formula  symmetry  method  adsorption energy of O by HSE06 [eV]  adsorption energy of S by HSE06 [eV]  adsorption energy of O less that of S by HSE06 [eV]
(1 0 2) InAuMg2Te4 surface  I-42m, #121  the study of adsorption in HSE06 (starting from r²SCAN+rVV10's structures)  0.85  0.20  0.654
(0 0 1) ZrSiPo surface  P4/nmm, #129  the study of adsorption in HSE06 (starting from r²SCAN's structures)  1.05  1.30  -0.25